With DFT (r2SCAN), we obtain for Hf<sub>2</sub>MgS<sub>4</sub> [P2/m] a ⟨ε<sub>2</sub>^inter⟩ (λ = 800–2500 nm) of 4.6, a ⟨σ<sub>abs</sub>⟩/V over the 700–1350 nm band for a small sphere in H₂O of 21.6 μm² per μm³ and a ⟨σ<sub>abs</sub>⟩/V over the 400–700 nm band for a small sphere in H₂O of 7.9 μm² per μm³.

Calculations on TiLiO<sub>2</sub> [I4<sub>1</sub>/amd] with DFT (r2SCAN) yield a ⟨ε<sub>2</sub>^inter⟩ (λ = 800–2500 nm) of 20.2, a ⟨σ<sub>abs</sub>⟩/V over the 700–1350 nm band for a small sphere in H₂O of 9.8 μm² per μm³ and a ⟨σ<sub>abs</sub>⟩/V over the 400–700 nm band for a small sphere in H₂O of 39.3 μm² per μm³.

With DFT (r2SCAN), we obtain for Al<sub>2</sub>Cd<sub>3</sub>Ag<sub>12</sub>Mg<sub>3</sub> [R-3m] a ⟨ε<sub>2</sub>^inter⟩ (λ = 800–2500 nm) of 16.4, a ⟨σ<sub>abs</sub>⟩/V over the 700–1350 nm band for a small sphere in H₂O of 1.2 μm² per μm³ and a ⟨σ<sub>abs</sub>⟩/V over the 400–700 nm band for a small sphere in H₂O of 20.4 μm² per μm³.

Calculations on Rh<sub>3</sub>YC [Pm-3m] with DFT (r2SCAN) yield a ⟨ε<sub>2</sub>^inter⟩ (λ = 800–2500 nm) of 25.4, a ⟨σ<sub>abs</sub>⟩/V over the 700–1350 nm band for a small sphere in H₂O of 3.6 μm² per μm³ and a ⟨σ<sub>abs</sub>⟩/V over the 400–700 nm band for a small sphere in H₂O of 11.1 μm² per μm³.